compound	symmetry	theory	mean atoms-in-molecules (AIM) charge on Pd [e]	mean atoms-in-molecules (AIM) charge on In [e]	mean atoms-in-molecules (AIM) charge on Al [e]
Pd4In3Al	R3	r2SCAN	-0.83	0.58	1.56